DFT results

GLLB-SC run on LiTaO2 (space group P6_3/mmc) finished: calculated offset of the lowest direct bandgap above the fundamental bandgap with the GLLB-SC functional = 0.00 eV